Crystal; Symmetry; Functional; Result
CeGdGa₂I₂; P3m1, No. 156; r²SCAN+rVV10; "sizes of spin moments (with spin-orbit coupling, Ce) 1.03 μB; sizes of spin moments (with spin-orbit coupling, Gd) 7.09 μB"
Ba₂VI₆; P2₁/c, No. 14; r²SCAN+U+rVV10; "sizes of spin moments (with spin-orbit coupling, V) 2.68 μB; net spin moment (with spin-orbit coupling) 3.00 μB per formula unit"
TaVRh₂; P4/mmm, No. 123; r2SCAN meta-GGA; sizes of spin moments (with spin-orbit coupling, V) 1.59 μB
Ni₂Pd₃Au; P4/mmm, No. 123; r2SCAN meta-GGA; "sizes of spin moments (with spin-orbit coupling, Ni) 0.98 μB; sizes of spin moments (with spin-orbit coupling, Pd) 0.25 μB; net spin moment (with spin-orbit coupling) 2.50 μB per formula unit"
AmVSi₂O₇; C2, No. 5; r²SCAN+U; "sizes of spin moments (with spin-orbit coupling, Am) 5.20 μB; sizes of spin moments (with spin-orbit coupling, V) 1.55 μB; net spin moment (with spin-orbit coupling) 7.83 μB per formula unit"
Fe₃GaSn₂; P6/mmm, No. 191; r2SCAN meta-GGA; sizes of spin moments (with spin-orbit coupling, Fe) 2.47 μB
TiFe₆Sn₆; P6/mmm, No. 191; r2SCAN meta-GGA; sizes of spin moments (with spin-orbit coupling, Fe) 2.69 μB
Na₂CeThSe₄; P2/m, No. 10; r²SCAN+rVV10; sizes of spin moments (with spin-orbit coupling, Ce) 1.11 μB
TiTa₂Nb; P4/mmm, No. 123; r2SCAN meta-GGA; sizes of spin moments (with spin-orbit coupling, Ti) 0.49 μB
Hf₂Mn₃Ru; P6₃/mmc, No. 194; r2SCAN meta-GGA; sizes of spin moments (with spin-orbit coupling, Mn) 2.89 μB
Y12Co6Sb; Im-3; r2SCAN meta-GGA; "sizes of spin moments (with spin-orbit coupling, Co) 0.95 μB; net spin moment (with spin-orbit coupling) 1.14 μB per formula unit"
CuPu3S6; Cmc21; r2SCAN meta-GGA; "sizes of spin moments (with spin-orbit coupling, Cu) 0.13 μB; sizes of spin moments (with spin-orbit coupling, Pu) 4.11 μB; net spin moment (with spin-orbit coupling) 12.55 μB per formula unit"
EuNp(PO4)2; P-1; r²SCAN+U; "sizes of spin moments (with spin-orbit coupling, Eu) 6.28 μB; sizes of spin moments (with spin-orbit coupling, Np) 3.05 μB; net spin moment (with spin-orbit coupling) 9.85 μB per formula unit"
TlZnRuF₆; Imma, No. 74; r2SCAN meta-GGA; sizes of spin moments (with spin-orbit coupling, Ru) 0.64 μB
Na2MnUN4; P2/m; r2SCAN meta-GGA; sizes of spin moments (with spin-orbit coupling, Mn) 2.76 μB
Sr₂ScSnO₆; Fm3̄m, No. 225; r2SCAN meta-GGA; "sizes of spin moments (with spin-orbit coupling, O) 0.17 μB; net spin moment (with spin-orbit coupling) 1.00 μB per formula unit"